Simulation summary

cubic Laves phase HfZn2 | DFT (r2SCAN) | volume magnetization μ_0M: 0.25 T | spin polarization P at the Fermi energy: -5 %
PaHSeCl in R3m | r2SCAN+rVV10 | volume magnetization μ_0M: 0.14 T | spin polarization P at the Fermi energy: 100 %
Ba2Sr3Ag2 in C2/m | DFT (r2SCAN) | volume magnetization μ_0M: 0.018 T | spin polarization P at the Fermi energy: -20 %
Li5Ce5Si4N12 in P-4b2 | DFT (r2SCAN) | volume magnetization μ_0M: 0.18 T
MnTi4S8 in P-3m1 | r2SCAN+rVV10 | volume magnetization μ_0M: 0.15 T | spin polarization P at the Fermi energy: -62 %
FeNi2Zn in Cmmm | DFT (r2SCAN) | volume magnetization μ_0M: 1.03 T | spin polarization P at the Fermi energy: -32 %
Y12Co6Au in Im-3 | DFT (r2SCAN) | volume magnetization μ_0M: 0.020 T | spin polarization P at the Fermi energy: 31 %
Pb2InPuBr8 in P2/m | r2SCAN+rVV10 | volume magnetization μ_0M: 0.13 T
Y5PtSb2 in Pnma | r2SCAN+rVV10 | volume magnetization μ_0M: 0.058 T | spin polarization P at the Fermi energy: 24 %
Rb2(AsF6)F2 in C2/m | DFT (r2SCAN) | volume magnetization μ_0M: 0.055 T
Cs3Pu4Br12 in Im-3 | r2SCAN+U | volume magnetization μ_0M: 0.33 T | spin polarization P at the Fermi energy: 100 %
Cr4TiTe8 in P-3m1 | r2SCAN+rVV10 | volume magnetization μ_0M: 0.41 T | spin polarization P at the Fermi energy: 33 %
Gd3Pd6Sb5 in Pmmn | DFT (r2SCAN) | volume magnetization μ_0M: 0.28 T | spin polarization P at the Fermi energy: -3 %